DFT results

With r2SCAN, we obtain for RhCaTlF6 (Imma, no. 74) a distance between the nearest rhodium and fluorine atoms of 1.97 Å, a distance between the nearest calcium and fluorine atoms of 2.21 Å and a distance between the nearest thallium and fluorine atoms of 2.52 Å.

Calculations on Al3Ga2Ag (C2/m, no. 12) with r2SCAN yield a distance between the nearest gallium and aluminum atoms of 2.75 Å and a distance between the nearest silver and aluminum atoms of 2.79 Å.

Calculations on Rh4Fe3Cr2 (C2/m, no. 12) with r2SCAN yield a NN Fe–Fe separation of 2.59 Å, a distance between the nearest iron and rhodium atoms of 2.59 Å and a distance between the nearest chromium and rhodium atoms of 2.60 Å.

Calculations on Ba2MgAu4Ge3 (P-4m2) with r2SCAN yield a distance between the nearest gold and germanium atoms of 2.66 Å, a distance between the nearest magnesium and gold atoms of 2.70 Å and a distance between the nearest barium and gold atoms of 3.49 Å.

With r2SCAN+rVV10, we obtain for YZrTe3 (C2/m) a distance between the nearest zirconium and tellurium atoms of 2.90 Å and a distance between the nearest yttrium and tellurium atoms of 3.01 Å.

With r2SCAN+U+rVV10, we obtain for CoAgCl4 (P2/c, no. 13) a distance between the nearest cobalt and chlorine atoms of 2.41 Å and a distance between the nearest silver and chlorine atoms of 2.44 Å.

With r2SCAN, we obtain for Hf5Sc5Ge6 (Amm2, no. 38) a distance between the nearest hafnium and germanium atoms of 2.70 Å, a distance between the nearest scandium and germanium atoms of 2.70 Å and a NN Sc–Sc separation of 2.81 Å.

Calculations on VO5P (P4_2/mbc, no. 135) with r2SCAN yield a distance between the nearest phosphorus and oxygen atoms of 1.53 Å and a distance between the nearest vanadium and oxygen atoms of 1.56 Å.

With r2SCAN, we obtain for Y3Au4In7 (C2/m) a distance between the nearest gold and indium atoms of 2.67 Å and a distance between the nearest yttrium and gold atoms of 3.19 Å.

Calculations on LaPd4Pt (Cmmm) with r2SCAN yield a distance between the nearest palladium and platinum atoms of 2.68 Å and a distance between the nearest lanthanum and palladium atoms of 3.08 Å.

With r2SCAN, we obtain for Sc3RhPd2Sn3 (P-62m) a distance between the nearest rhodium and tin atoms of 2.70 Å, a distance between the nearest palladium and tin atoms of 2.76 Å and a distance between the nearest scandium and palladium atoms of 2.91 Å.

With r2SCAN, we obtain for Mg6CaSi2 (P4/mmm, no. 123) a NN Si–Si separation of 2.39 Å, a distance between the nearest magnesium and silicon atoms of 2.72 Å, a NN Mg–Mg separation of 3.09 Å and a distance between the nearest calcium and silicon atoms of 3.31 Å.

With r2SCAN, we obtain for Y3Pd3Zn (Cmcm) a distance between the nearest palladium and zinc atoms of 2.57 Å, a NN Pd–Pd separation of 2.83 Å and a distance between the nearest yttrium and palladium atoms of 2.88 Å.

With r2SCAN, we obtain for AlSrF5 (P2_12_12_1, no. 19) a distance between the nearest aluminum and fluorine atoms of 1.77 Å and a distance between the nearest strontium and fluorine atoms of 2.44 Å.

With r2SCAN+rVV10, we obtain for Ag2SbTe2 (Pm, no. 6) a distance between the nearest silver and antimony atoms of 2.78 Å and a distance between the nearest silver and tellurium atoms of 2.79 Å.

With r2SCAN, we obtain for Ba3Sr4Ca (Immm) a distance between the nearest barium and calcium atoms of 4.16 Å and a NN Sr–Sr separation of 4.20 Å.

With r2SCAN, we obtain for AgPd6Ba2Si (C2/m, no. 12) a distance between the nearest palladium and silicon atoms of 2.36 Å, a distance between the nearest palladium and silver atoms of 2.73 Å and a distance between the nearest barium and palladium atoms of 3.20 Å.

With r2SCAN, we obtain for In3CuSr2 (Fmmm, no. 69) a distance between the nearest copper and indium atoms of 2.68 Å and a distance between the nearest strontium and indium atoms of 3.44 Å.

Calculations on Au3La10As8O10 (I4/m, no. 87) with r2SCAN yield a distance between the nearest lanthanum and oxygen atoms of 2.36 Å, a NN As–As separation of 2.55 Å and a distance between the nearest gold and arsenic atoms of 2.59 Å.

Calculations on Bi4SnIn5 (P4/mmm, no. 123) with r2SCAN+rVV10 yield a NN Bi–Bi separation of 3.33 Å, a NN In–In separation of 3.33 Å and a NN Sn–Sn separation of 3.33 Å.

Calculations on C9H7N7 (Pc) with r2SCAN+rVV10 yield a distance between the nearest hydrogen and nitrogen atoms of 1.04 Å, a distance between the nearest carbon and hydrogen atoms of 1.08 Å, a NN N–N separation of 1.29 Å, a distance between the nearest carbon and nitrogen atoms of 1.30 Å and a NN C–C separation of 1.38 Å.

Calculations on Y3GeO8H3 (P2_1/m, no. 11) with r2SCAN yield a distance between the nearest oxygen and hydrogen atoms of 0.97 Å, a distance between the nearest germanium and oxygen atoms of 1.77 Å and a distance between the nearest yttrium and oxygen atoms of 2.24 Å.

Calculations on Ba4KF10 (I4/m, no. 87) with r2SCAN yield a distance between the nearest barium and fluorine atoms of 2.65 Å and a distance between the nearest potassium and fluorine atoms of 2.75 Å.

Calculations on Fe2NiSe4 (C2/m, no. 12) with r2SCAN yield a distance between the nearest iron and selenium atoms of 2.41 Å and a distance between the nearest nickel and selenium atoms of 2.48 Å.

Calculations on Pb2BO3Br (P321, no. 150) with r2SCAN yield a distance between the nearest boron and oxygen atoms of 1.38 Å, a distance between the nearest lead and oxygen atoms of 2.31 Å and a distance between the nearest boron and bromine atoms of 3.39 Å.

With r2SCAN, we obtain for AgCu2Ba (R-3m, no. 166) a distance between the nearest copper and silver atoms of 2.60 Å and a distance between the nearest barium and copper atoms of 3.09 Å.

Calculations on OsFeNa2O6 (C2/m, no. 12) with r2SCAN+U yield a distance between the nearest osmium and oxygen atoms of 1.87 Å, a distance between the nearest iron and oxygen atoms of 2.00 Å and a distance between the nearest sodium and oxygen atoms of 2.32 Å.

With r2SCAN, we obtain for InMo3S3 (P63/m) a distance between the nearest molybdenum and sulfur atoms of 2.48 Å and a distance between the nearest indium and sulfur atoms of 3.33 Å.

With r2SCAN, we obtain for BaNb2O6 (C2221) a distance between the nearest niobium and oxygen atoms of 1.84 Å and a distance between the nearest barium and oxygen atoms of 2.75 Å.

With r2SCAN+rVV10, we obtain for CeLa3Rb3S8 (R-3m, no. 166) a distance between the nearest cerium and sulfur atoms of 2.75 Å, a distance between the nearest lanthanum and sulfur atoms of 2.89 Å and a distance between the nearest rubidium and sulfur atoms of 3.36 Å.

Calculations on MnSc2Si2 (C2/m, no. 12) with r2SCAN yield a distance between the nearest manganese and silicon atoms of 2.38 Å, a NN Si–Si separation of 2.40 Å and a distance between the nearest scandium and silicon atoms of 2.76 Å.

With r2SCAN+rVV10, we obtain for Y6Te3Se2 (R-3m) a distance between the nearest yttrium and selenium atoms of 2.84 Å and a distance between the nearest yttrium and tellurium atoms of 3.01 Å.